DFT results

crystal	symmetry	system	method	remark	result	experimental value
wurtzite InN	P63mc	-	vdW-DF2	-	energy of formation 0.1 eV per atom	formation enthalpy = -4.8 kcal/mol (298 K)
Sn3MgBr2Cl6	No. 12	-	r²SCAN+rVV10	-	mean Bader charge (Mg) 1.74 e; mean Bader charge (Sn) 1.30 e; mean Bader charge (Br) -0.59 e; mean Bader charge (Cl) -0.75 e	-
Al3CoNb2	-	(10-10) slab, ~13 Å thick, indexed on the ordered crystal's axes, outermost Al replaced by Si	DFT (PBEsol)	-	density of states within about 0.2 eV of the Fermi level 0.652 states/eV per atom	-
ZnPtRhZr	No. 119	-	r2SCAN meta-GGA	-	electrons per atom (filled shells, Zn 3d) 10; band centre from the Fermi level (filled shells, Zn 3d) -7.42 eV	-
CH/mercuric iodide vdW heterojunction	-	-	HSE06 with r²SCAN's spin-orbit shift	-	calculated lower sheet's gap 2.56 eV; calculated upper sheet's gap 4.32 eV	-
Al3Ni	No. 47	-	r2SCAN meta-GGA	-	elastic Debye temperature 470.2 K	-
HgCuAuSiS4	No. 82	-	HISS	-	mean electron mass 0.21 electron masses	-
NbCuNi6	Cmmm	-2% biaxial strain in the (001) plane	DFT (PBEsol)	-	lowest optical phonon at the zone centre (negative if imaginary) 107.4 cm⁻¹	-
AlW	No. 51	-	HSE06 hybrid DFT	doubtful: it includes the strain energy of another functional's geometry	energy of formation 0.1 eV per atom	-
Mn4Tb2Ba2O11	No. 72	-	HSE06 hybrid DFT	4f moments left out	sizes of the largest moments within atomic spheres (Mn) 3.26 μB	-
V2DyO4	No. 109	-	r²SCAN+U	-	largest altermagnetic splitting 0.26 eV; mean altermagnetic splitting 0.057 eV; lead of the best altermagnetic order over the best other 6.2 meV per magnetic atom	-
BaIr4B4	P42/n	-	r2SCAN meta-GGA	-	mean Bader charge (Ba) 1.29 e; mean Bader charge (Ir) -0.48 e; mean Bader charge (B) 0.16 e	-
P2TeO6F2	P-3	electrons	r²SCAN+SOC	The electrons are so heavy that they may hop rather than move in bands, which the calculation assumes	Seebeck coefficient at 600 K (doping 1e+18 per cm³) -778 μV/K; Seebeck coefficient at 600 K (doping 1e+19 per cm³) -580 μV/K; Seebeck coefficient at 600 K (doping 1e+20 per cm³) -381 μV/K; Seebeck coefficient at 600 K (doping 1e+21 per cm³) -182 μV/K	-
MoScLaO6	No. 149	mobile electrons	HSE06+SOC	-	Seebeck coefficient at 900 K (doping 1e+18 per cm³) -815 μV/K; Seebeck coefficient at 900 K (doping 1e+19 per cm³) -616 μV/K; Seebeck coefficient at 900 K (doping 1e+20 per cm³) -419 μV/K; Seebeck coefficient at 900 K (doping 1e+21 per cm³) -227 μV/K	-
In2Pd8Zr	No. 12	-	r2SCAN meta-GGA	-	mean Bader basin volume (Zr) 12.5 Å³; mean Bader basin volume (Pd) 16.9 Å³; mean Bader basin volume (In) 15.3 Å³	-
BeLiB14	No. 74	-	r2SCAN meta-GGA	-	nearest neighbours (B–B) 1.68 Å; nearest neighbours (Be–B) 1.96 Å; nearest neighbours (Li–B) 2.42 Å	-
Sc4CP	C2/c	-	r2SCAN meta-GGA	-	states at the Fermi level 0.56 per eV per atom	-
HfCo3Si2	C2/m	-	r2SCAN meta-GGA	-	nearest neighbours (Co–Si) 2.17 Å; nearest neighbours (Hf–Co) 2.75 Å; nearest neighbours (Hf–Si) 2.76 Å	-
MnIrCuZn	F-43m	-	PET-OMat-S (machine-learned potential)	not the ground state	energy of formation -0.1 eV per atom	-
2H-MoSe2	-	positive charge carriers (holes)	r²SCAN+SOC	The undoped crystal's own electrons and holes change the coefficient by 10 μV/K or more up to 10¹⁸ per cm³ at 900 K, and the second set's often at heavier doping and lower temperature too. Those values hang on the gap, and on giving electrons and holes the same relaxation time. r2SCAN usually makes a gap too narrow. HSE06 gives these bands a gap of 1.37 eV	Seebeck coefficient at 600 K (doping 1e+18 per cm³) 579 μV/K; Seebeck coefficient at 600 K (doping 1e+19 per cm³) 382 μV/K; Seebeck coefficient at 600 K (doping 1e+20 per cm³) 197 μV/K; Seebeck coefficient at 600 K (doping 1e+21 per cm³) 83 μV/K	-
AuRuLa2N	No. 123	99Ru Mössbauer resonance	r2SCAN meta-GGA	-	isomer shift against Ru metal (Ru) -0.04 mm/s; quadrupole coupling (Ru) -1.43 mm/s; field gradient Vzz (Ru) -18.4 ×10²¹ V/m²; field gradient's asymmetry (Ru) 0.00	-
Ge4SeS3	No. 2	point defect V_Se, optimal growth conditions for forming the defect	r²SCAN+rVV10 with HSE06 band edges	further charges may be stable	formation energy with Fermi level in mid gap 1.75 eV	-
CsTbSiS4	P212121	at 600 K	r²SCAN+rVV10	-	lattice thermal conductivity within one 100 nm grain (a) 0.54 W/(m K); lattice thermal conductivity within one 100 nm grain (b) 0.78 W/(m K); lattice thermal conductivity within one 100 nm grain (c) 0.28 W/(m K)	-
Rb2ZnP2Se6	P-1	-	r²SCAN+SOC	-	valence spin splitting 0.00 meV; valence spin splitting coefficient α 0.00 eV Å; conduction spin splitting 0.00 meV; conduction spin splitting coefficient α 0.00 eV Å	-